Computed values

- Ga4PAs3 in P-43m: PET-OMAD-S (machine-learned potential) unit cell volume (8 atoms) 176.2 Å³, volume per atom 22.02 Å³
- cubic TiCr2 in Fd-3m: r2SCAN+rVV10 unit-cell volume 315.4 Å³, number of atoms in the cell 24
- orthorhombic Pt7S8 in Pmmm: r2SCAN+rVV10 cell volume (15 atoms) 281.7 Å³
- orthorhombic LiCaSi2 in Pnma: DFT (r2SCAN) unit cell volume (16 atoms) 321.6 Å³, volume per atom 20.10 Å³
- monoclinic Ra2AcTaO6 in C2/m: DFT (r2SCAN) volume of the conventional unit cell (Z = 2) 347.2 Å³
- Mg2Cd5S7 in R3m: DFT-PBEsol cell volume V (hexagonal axes) 1011 Å³, number of atoms in the cell 42
- monoclinic BaCuPuSe4 in P21/m: r2SCAN+rVV10 volume of the unit cell (Z = 2) 353.5 Å³
- orthorhombic In5P2Sb3 in Imm2: PET-MAD-S 1.6 (machine-learned potential) unit-cell volume 617.8 Å³, number of formula units Z 2
- chalcopyrite zinc tin phosphide in I-42d: PET-OMat-S+D3(BJ) (machine-learned potential) cell volume (16 atoms) 357.5 Å³, volume per atom 22.34 Å³
- zinc-blende InP in F-43m: PET-OMat-S (machine-learned potential) conventional cell volume 211.7 Å³, number of atoms in the cell 8, volume per atom 26.46 Å³
- Ag4Zn2TiGeSe8 in C2: DFT (r2SCAN) volume of the unit cell 797.1 Å³, number of atoms in the cell 32
- tetragonal hafnium germanate in I41/amd: DFT-PBEsol volume of the unit cell 278.2 Å³, number of formula units Z 4